DFT results

Calculations on TlCoLi$_4$ (Fmmm) with PBE (remark: another spin order may be lower) yield a total spin moment per formula unit of 1.34 μB.
With r²SCAN, we obtain for Ga$_2$CoLa$_5$ (Pbam) a total spin moment per formula unit of 0.00 μB.
With r²SCAN+U, we obtain for zinc-blende CoO (F-43m) a total spin moment per formula unit of 0.00 μB.
Calculations on K$_4$Po$_3$ (R$\bar{3}$m) with r²SCAN+rVV10 yield a total spin moment per formula unit of 0.00 μB.
Calculations on Y2Hf5O13 (P1) with r²SCAN yield a total spin moment per formula unit of 0.00 μB.
Calculations on Ni$_3$Ru$_2$Co$_2$ (R3m) with PBEsol (remark: doubtful; another spin order may be lower) yield a total spin moment per formula unit of 4.37 μB.
With r²SCAN+U, we obtain for MnCuAg$_2$F$_8$ (I$\bar{4}$m2) a total spin moment per formula unit of 4.00 μB.
Calculations on Nb$_4$Ta$_2$C$_5$ (C2/m) with r²SCAN yield a total spin moment per formula unit of 0.00 μB.
With HSE06, we obtain for GdBr2I (Cmcm, orthorhombic) (remark: another spin order may be lower) a total spin moment per formula unit of 7.0 μB.
With r²SCAN, we obtain for BeNi$_2$Mg (P4/mmm) a total spin moment per formula unit of 0.00 μB.
With r²SCAN+rVV10, we obtain for BiGaHgSe (P6$_3$mc) a total spin moment per formula unit of 0.00 μB.
With r²SCAN, we obtain for Ra$_2$Na$_3$K (P6$_3$/mmc) a total spin moment per formula unit of 0.00 μB.
Calculations on NiNb8PTe8 (Pba2) with r²SCAN+rVV10 yield a total spin moment per formula unit of 0.00 μB.
With r²SCAN, we obtain for GaMo$_4$Se$_8$ (F$\bar{4}$3m) (remark: another spin order may be lower) a total spin moment per formula unit of 0.98 μB.
With PBEsol, we obtain for Ta$_2$Ca$_3$N$_4$ (P$\bar{3}$m1) a total spin moment per formula unit of 0.00 μB.
Calculations on CuB4AsS3 (Pm, monoclinic) with r²SCAN yield a total spin moment per formula unit of 0.00 μB.
With r²SCAN, we obtain for MnNiAs (P42/mmc) (remark: the magnetic order is undecided) a total spin moment per formula unit of 3.9 μB.
Calculations on Ni$_{12}$CoMn$_3$ (P4/mmm) with PBEsol yield a total spin moment per formula unit of 18.10 μB.
With r²SCAN, we obtain for Zn$_3$PtTm$_2$ (R$\bar{3}$m) (remark: 4f moments left out) a total spin moment per formula unit of 0.00 μB.
Calculations on InZn$_3$Co$_4$Ir$_4$Hf$_4$ (P$\bar{4}$3m) with r²SCAN (remark: another spin order may be lower) yield a total spin moment per formula unit of 1.98 μB.
With r²SCAN+U, we obtain for USrRbO$_4$ (I4mm) a total spin moment per formula unit of 0.00 μB.
Calculations on Ni$_2$FeGe$_2$As (Pnma) with r²SCAN yield a total spin moment per formula unit of 0.00 μB.
Calculations on ZnKP (P6$_3$/mmc) with r²SCAN yield a total spin moment per formula unit of 0.00 μB.
With revTPSS, we obtain for CaNiGe (P4/nmm) a total spin moment per formula unit of 0.00 μB.